Calculations on wurtzite-stannite Cu2HgGeS4 with DFT (r2SCAN) yield an electronic dielectric constant of 9.74, an ionic dielectric constant ε_ion of 4.37, an index of refraction of 3.12, a birefringence of 0.111, a sub-gap reflectivity R of 0.265 and a clamped-ion polarisability of 28.3 Å³ per formula unit.
Calculations on pilsenite (Bi4Te3) (at T = 300 K) with r2SCAN+rVV10 (remark: metallic, and in good metals electrons carry most of the heat; the lattice part leaves out scattering by electrons, so may be too high) yield a lattice thermal conductivity κL of 1.7 W/m·K, an isotopically pure lattice thermal conductivity of 1.7 W/m·K, a phonon thermal conductivity κph in grains of size 100 nm of 1.3 W/m·K, a thermal diffusivity due to phonons of 1.4 mm²/s, a volumetric heat capacity at constant volume of 1.18 MJ/(m³ K) and a heat-capacity-weighted anharmonic linewidth-to-frequency ratio in percent of 1.7.
Calculations on Mn3Pd4In intermetallic (I4/mmm) (under 2 GPa pressure) with DFT (r2SCAN) (remark: not the ground state) yield an atomic volume of 15.4 Å3/atom.
With DFT (r2SCAN), we obtain for Na2Nb3Cl9 (sodium niobium chloride) (C2/m) a mh* (∥ b) of 5.0 mₑ, a hole effective mass along a direction 4° from [101] of 5.6 mₑ and a hole effective mass along a direction 5° from [10−1] of 10 mₑ.